First-principles data

[BLYP+D3] Cd6S5Te (P1, triclinic): unit cell volume (Z = 1) = 325.2 Å³
[r²SCAN+rVV10] Cu2RbCsS2 (P21/m, monoclinic): unit cell volume = 370.1 Å³, number of formula units Z = 2
[DFT-PBEsol] Na2Cs2STe (P4mm, tetragonal): unit cell volume (6 atoms) = 204.7 Å³
[r²SCAN+U+rVV10] K2NiF4-type strontium orthotitanate: unit cell volume = 189.0 Å³, number of formula units Z = 2
[MACE-MPA-0 (machine-learned potential)] Al6Pt2WNb3 (R3m, rhombohedral): cell volume (hexagonal axes, Z = 3) = 552.3 Å³
[PET-OMat-S (machine-learned potential)] PbGe (F-43m, cubic): volume of the conventional unit cell = 268.2 Å³, number of formula units Z = 4
[PET-OMATPES (a learned potential that was trained on r²SCAN), at its own relaxed structure and not DFT's] periclase (magnesium oxide): cell volume (8 atoms) = 74.16 Å³, volume per atom = 9.270 Å³
[PET-MAD-S 1.6 (machine-learned potential)] CaRhP (I41md): unit-cell volume (Z = 4) = 230.7 Å³
[DFT-PBEsol] rhodium monoboride (P63/mmc, hexagonal): cell volume V = 39.87 Å³, number of formula units Z = 2, volume per atom = 9.967 Å³
[DFT (r2SCAN)] Hf3Si (P42/n, tetragonal): cell volume = 633.3 Å³, number of atoms in the cell = 32, volume per atom = 19.79 Å³
[DFT (r2SCAN)] Al11PtY (C2/m, monoclinic): unit cell volume = 438.6 Å³, number of atoms in the cell = 26
[DFT (r2SCAN)] Pd2CuSn (Pmma): cell volume = 246.2 Å³, number of formula units Z = 4